| Crystal | Theory | Remark | Result |
|---|---|---|---|
| amorphous Zr-Cu-Ni-Ta (20 at.% Cu, 16 at.% Ni and 11 at.% Ta, balance Zr) | r²SCAN | a learned potential made the glass | constant-volume specific heat (harmonic approximation, 100 K) 0.196 J/(g K); constant-volume specific heat (harmonic approximation, 150 K) 0.235 J/(g K); constant-volume specific heat (harmonic approximation, 200 K) 0.251 J/(g K); constant-volume specific heat (harmonic approximation, 250 K) 0.260 J/(g K); constant-volume specific heat (harmonic approximation, 300 K) 0.265 J/(g K); constant-volume specific heat (harmonic approximation, 400 K) 0.269 J/(g K) |
| amorphous Se-As-Ge-S (22 at.% As, 21 at.% Ge and 6 at.% S, balance Se) | r2SCAN+rVV10 | a learned potential made the glass | constant-volume specific heat (harmonic approximation, 100 K) 0.223 J/(g K); constant-volume specific heat (harmonic approximation, 150 K) 0.271 J/(g K); constant-volume specific heat (harmonic approximation, 200 K) 0.296 J/(g K); constant-volume specific heat (harmonic approximation, 250 K) 0.309 J/(g K); constant-volume specific heat (harmonic approximation, 300 K) 0.317 J/(g K); constant-volume specific heat (harmonic approximation, 400 K) 0.326 J/(g K) |
| amorphous Se-As (39 at.% As, balance Se) | r2SCAN+rVV10 | a learned potential made the glass | constant-volume specific heat (harmonic approximation, 100 K) 0.226 J/(g K); constant-volume specific heat (harmonic approximation, 150 K) 0.269 J/(g K); constant-volume specific heat (harmonic approximation, 200 K) 0.289 J/(g K); constant-volume specific heat (harmonic approximation, 250 K) 0.300 J/(g K); constant-volume specific heat (harmonic approximation, 300 K) 0.306 J/(g K); constant-volume specific heat (harmonic approximation, 400 K) 0.313 J/(g K) |
| amorphous Zr56Hf23La13Si8 oxide | r2SCAN+rVV10 | a learned potential made the glass | constant-volume specific heat (harmonic approximation, 500 K) 0.455 J/(g K); constant-volume specific heat (harmonic approximation, 600 K) 0.470 J/(g K) |
| amorphous As-Sb-S-Se (26 at.% Sb, 25 at.% S and 18 at.% Se, balance As) | r2SCAN+rVV10 | a learned potential made the glass | constant-volume specific heat (harmonic approximation, 500 K) 0.317 J/(g K); constant-volume specific heat (harmonic approximation, 600 K) 0.319 J/(g K) |
| amorphous Zr-Si-Hf-O (cation ratio Zr:Si:Hf = 41:33:26) | r2SCAN+rVV10 | a learned potential made the glass | constant-volume specific heat (harmonic approximation, 500 K) 0.513 J/(g K); constant-volume specific heat (harmonic approximation, 600 K) 0.535 J/(g K) |
| amorphous Fe-Cr-B (35 at.% Cr and 15 at.% B, balance Fe) | r²SCAN | a learned potential made the glass | constant-volume specific heat (harmonic approximation, 100 K) 0.245 J/(g K); constant-volume specific heat (harmonic approximation, 150 K) 0.344 J/(g K); constant-volume specific heat (harmonic approximation, 200 K) 0.400 J/(g K); constant-volume specific heat (harmonic approximation, 250 K) 0.434 J/(g K); constant-volume specific heat (harmonic approximation, 300 K) 0.456 J/(g K); constant-volume specific heat (harmonic approximation, 400 K) 0.482 J/(g K) |
| amorphous In20As8Te72 | r2SCAN+rVV10 | a learned potential made the glass | constant-volume specific heat (harmonic approximation, 500 K) 0.205 J/(g K); constant-volume specific heat (harmonic approximation, 600 K) 0.205 J/(g K) |
| amorphous Fe-Zr-B (20 at.% Zr and 13 at.% B, balance Fe) | r²SCAN | a learned potential made the glass | constant-volume specific heat (harmonic approximation, 500 K) 0.415 J/(g K); constant-volume specific heat (harmonic approximation, 600 K) 0.420 J/(g K) |
| amorphous silicon aluminum zirconium oxide (Al/(Si+Al+Zr) = 0.3, Zr/(Si+Al+Zr) = 0.12) | r2SCAN+rVV10 | a learned potential made the glass | constant-volume specific heat (harmonic approximation, 500 K) 0.882 J/(g K); constant-volume specific heat (harmonic approximation, 600 K) 0.935 J/(g K) |
| amorphous Si80Sr12Ca8 oxide | r2SCAN+rVV10 | a learned potential made the glass | constant-volume specific heat (harmonic approximation, 500 K) 0.862 J/(g K); constant-volume specific heat (harmonic approximation, 600 K) 0.913 J/(g K) |
| amorphous tin zinc gallium oxide (Sn0.78Zn0.15Ga0.07O1.815) | r2SCAN+rVV10 | a learned potential made the glass | constant-volume specific heat (harmonic approximation, 100 K) 0.165 J/(g K); constant-volume specific heat (harmonic approximation, 150 K) 0.245 J/(g K); constant-volume specific heat (harmonic approximation, 200 K) 0.308 J/(g K); constant-volume specific heat (harmonic approximation, 250 K) 0.355 J/(g K); constant-volume specific heat (harmonic approximation, 300 K) 0.390 J/(g K); constant-volume specific heat (harmonic approximation, 400 K) 0.434 J/(g K) |
| amorphous B0.183C0.817:H (40 at.% H, 1.410 g/cc) | r2SCAN+rVV10 | a learned potential made the glass | constant-volume specific heat (harmonic approximation, 100 K) 0.334 J/(g K); constant-volume specific heat (harmonic approximation, 150 K) 0.534 J/(g K); constant-volume specific heat (harmonic approximation, 200 K) 0.737 J/(g K); constant-volume specific heat (harmonic approximation, 250 K) 0.942 J/(g K); constant-volume specific heat (harmonic approximation, 300 K) 1.14 J/(g K); constant-volume specific heat (harmonic approximation, 400 K) 1.51 J/(g K) |
| amorphous Zr-Si-Hf-O (cation ratio Zr:Si:Hf = 49:35:16) | r2SCAN+rVV10 | a learned potential made the glass | constant-volume specific heat (harmonic approximation, 100 K) 0.174 J/(g K); constant-volume specific heat (harmonic approximation, 150 K) 0.270 J/(g K); constant-volume specific heat (harmonic approximation, 200 K) 0.348 J/(g K); constant-volume specific heat (harmonic approximation, 250 K) 0.407 J/(g K); constant-volume specific heat (harmonic approximation, 300 K) 0.454 J/(g K); constant-volume specific heat (harmonic approximation, 400 K) 0.517 J/(g K) |
| amorphous La56Al44 oxynitride with 30% N | r2SCAN+rVV10 | a learned potential made the glass | constant-volume specific heat (harmonic approximation, 100 K) 0.179 J/(g K); constant-volume specific heat (harmonic approximation, 150 K) 0.258 J/(g K); constant-volume specific heat (harmonic approximation, 200 K) 0.319 J/(g K); constant-volume specific heat (harmonic approximation, 250 K) 0.365 J/(g K); constant-volume specific heat (harmonic approximation, 300 K) 0.399 J/(g K); constant-volume specific heat (harmonic approximation, 400 K) 0.442 J/(g K) |
| amorphous S-Ge-Se (36 at.% Ge and 14 at.% Se, balance S) | r2SCAN+rVV10 | a learned potential made the glass | constant-volume specific heat (harmonic approximation, 500 K) 0.450 J/(g K); constant-volume specific heat (harmonic approximation, 600 K) 0.455 J/(g K) |
| amorphous SiBON (30.1 at.% Si, 10 at.% B, 29.4 at.% O and 30.6 at.% N) | r2SCAN+rVV10 | a learned potential made the glass | constant-volume specific heat (harmonic approximation, 100 K) 0.208 J/(g K); constant-volume specific heat (harmonic approximation, 150 K) 0.362 J/(g K); constant-volume specific heat (harmonic approximation, 200 K) 0.503 J/(g K); constant-volume specific heat (harmonic approximation, 250 K) 0.627 J/(g K); constant-volume specific heat (harmonic approximation, 300 K) 0.734 J/(g K); constant-volume specific heat (harmonic approximation, 400 K) 0.900 J/(g K) |
| amorphous Se-Si (37 at.% Si, balance Se) | r2SCAN+rVV10 | a learned potential made the glass | constant-volume specific heat (harmonic approximation, 100 K) 0.227 J/(g K); constant-volume specific heat (harmonic approximation, 150 K) 0.286 J/(g K); constant-volume specific heat (harmonic approximation, 200 K) 0.325 J/(g K); constant-volume specific heat (harmonic approximation, 250 K) 0.350 J/(g K); constant-volume specific heat (harmonic approximation, 300 K) 0.366 J/(g K); constant-volume specific heat (harmonic approximation, 400 K) 0.385 J/(g K) |
| amorphous Se-Sb (39 at.% Sb, balance Se) | r2SCAN+rVV10 | a learned potential made the glass | constant-volume specific heat (harmonic approximation, 500 K) 0.257 J/(g K); constant-volume specific heat (harmonic approximation, 600 K) 0.258 J/(g K) |
| amorphous tantalum lutetium hafnium oxide (Lu/(Ta+Lu+Hf) = 0.27, Hf/(Ta+Lu+Hf) = 0.26) | r2SCAN+rVV10 | a learned potential made the glass | constant-volume specific heat (harmonic approximation, 100 K) 0.122 J/(g K); constant-volume specific heat (harmonic approximation, 150 K) 0.177 J/(g K); constant-volume specific heat (harmonic approximation, 200 K) 0.219 J/(g K); constant-volume specific heat (harmonic approximation, 250 K) 0.251 J/(g K); constant-volume specific heat (harmonic approximation, 300 K) 0.275 J/(g K); constant-volume specific heat (harmonic approximation, 400 K) 0.306 J/(g K) |
| amorphous Si-doped SnO2 (24 cation % Si) | r2SCAN+rVV10 | a learned potential made the glass | constant-volume specific heat (harmonic approximation, 500 K) 0.502 J/(g K); constant-volume specific heat (harmonic approximation, 600 K) 0.523 J/(g K) |
| amorphous Hf76Ti24 oxide | r2SCAN+rVV10 | a learned potential made the glass | constant-volume specific heat (harmonic approximation, 500 K) 0.371 J/(g K); constant-volume specific heat (harmonic approximation, 600 K) 0.384 J/(g K) |
| amorphous Se-Sb-Te (25 at.% Sb and 21 at.% Te, balance Se) | r2SCAN+rVV10 | a learned potential made the glass | constant-volume specific heat (harmonic approximation, 500 K) 0.247 J/(g K); constant-volume specific heat (harmonic approximation, 600 K) 0.248 J/(g K) |
| amorphous Si40Al30P30 oxide | r2SCAN+rVV10 | a learned potential made the glass | constant-volume specific heat (harmonic approximation, 100 K) 0.266 J/(g K); constant-volume specific heat (harmonic approximation, 150 K) 0.416 J/(g K); constant-volume specific heat (harmonic approximation, 200 K) 0.544 J/(g K); constant-volume specific heat (harmonic approximation, 250 K) 0.651 J/(g K); constant-volume specific heat (harmonic approximation, 300 K) 0.740 J/(g K); constant-volume specific heat (harmonic approximation, 400 K) 0.876 J/(g K) |
| amorphous silicon aluminum boron zinc oxide (Al/(Si+Al+B+Zn) = 0.22, B/(Si+Al+B+Zn) = 0.21, Zn/(Si+Al+B+Zn) = 0.08) | r2SCAN+rVV10 | a learned potential made the glass | constant-volume specific heat (harmonic approximation, 500 K) 0.968 J/(g K); constant-volume specific heat (harmonic approximation, 600 K) 1.03 J/(g K) |
| amorphous Si:H (34 at.% H, 2.067 g/cc) | r2SCAN+rVV10 | a learned potential made the glass | constant-volume specific heat (harmonic approximation, 100 K) 0.321 J/(g K); constant-volume specific heat (harmonic approximation, 150 K) 0.499 J/(g K); constant-volume specific heat (harmonic approximation, 200 K) 0.649 J/(g K); constant-volume specific heat (harmonic approximation, 250 K) 0.766 J/(g K); constant-volume specific heat (harmonic approximation, 300 K) 0.854 J/(g K); constant-volume specific heat (harmonic approximation, 400 K) 0.969 J/(g K) |
| amorphous tin zinc hafnium oxide (Zn/(Sn+Zn+Hf) = 0.27, Hf/(Sn+Zn+Hf) = 0.07) | r2SCAN+rVV10 | a learned potential made the glass | constant-volume specific heat (harmonic approximation, 100 K) 0.163 J/(g K); constant-volume specific heat (harmonic approximation, 150 K) 0.242 J/(g K); constant-volume specific heat (harmonic approximation, 200 K) 0.303 J/(g K); constant-volume specific heat (harmonic approximation, 250 K) 0.348 J/(g K); constant-volume specific heat (harmonic approximation, 300 K) 0.382 J/(g K); constant-volume specific heat (harmonic approximation, 400 K) 0.424 J/(g K) |
| amorphous As29Se53Te18 | r2SCAN+rVV10 | a learned potential made the glass | constant-volume specific heat (harmonic approximation, 500 K) 0.284 J/(g K); constant-volume specific heat (harmonic approximation, 600 K) 0.285 J/(g K) |
| amorphous aluminum silicon titanium oxide (Si/(Al+Si+Ti) = 0.22, Ti/(Al+Si+Ti) = 0.18) | r2SCAN+rVV10 | a learned potential made the glass | constant-volume specific heat (harmonic approximation, 100 K) 0.238 J/(g K); constant-volume specific heat (harmonic approximation, 150 K) 0.400 J/(g K); constant-volume specific heat (harmonic approximation, 200 K) 0.540 J/(g K); constant-volume specific heat (harmonic approximation, 250 K) 0.654 J/(g K); constant-volume specific heat (harmonic approximation, 300 K) 0.746 J/(g K); constant-volume specific heat (harmonic approximation, 400 K) 0.875 J/(g K) |
| amorphous silicon potassium phosphorus oxide (K/(Si+K+P) = 0.3, P/(Si+K+P) = 0.16) | r2SCAN+rVV10 | a learned potential made the glass | constant-volume specific heat (harmonic approximation, 100 K) 0.327 J/(g K); constant-volume specific heat (harmonic approximation, 150 K) 0.460 J/(g K); constant-volume specific heat (harmonic approximation, 200 K) 0.567 J/(g K); constant-volume specific heat (harmonic approximation, 250 K) 0.655 J/(g K); constant-volume specific heat (harmonic approximation, 300 K) 0.729 J/(g K); constant-volume specific heat (harmonic approximation, 400 K) 0.840 J/(g K) |
| amorphous W-Mo (24 at.% Mo, balance W) | r²SCAN | a learned potential made the glass; some cells are partly ordered | constant-volume specific heat (harmonic approximation, 500 K) 0.151 J/(g K); constant-volume specific heat (harmonic approximation, 600 K) 0.152 J/(g K) |
| amorphous aluminum tin indium gallium oxide (Sn/(Al+Sn+In+Ga) = 0.32, In/(Al+Sn+In+Ga) = 0.2, Ga/(Al+Sn+In+Ga) = 0.14) | r2SCAN+rVV10 | a learned potential made the glass | constant-volume specific heat (harmonic approximation, 100 K) 0.173 J/(g K); constant-volume specific heat (harmonic approximation, 150 K) 0.267 J/(g K); constant-volume specific heat (harmonic approximation, 200 K) 0.345 J/(g K); constant-volume specific heat (harmonic approximation, 250 K) 0.405 J/(g K); constant-volume specific heat (harmonic approximation, 300 K) 0.451 J/(g K); constant-volume specific heat (harmonic approximation, 400 K) 0.511 J/(g K) |